BiSbS3 (Pnma)
functional: r²SCAN+rVV10
B/G ratio: 3.37
longitudinal speed of sound: 2.82 km/s
shear-wave speed cs: 1.30 km/s
average acoustic velocity: 1.47 km/s
characteristic Debye temperature Θ: 146 K
κph,min: 0.34 W/m-K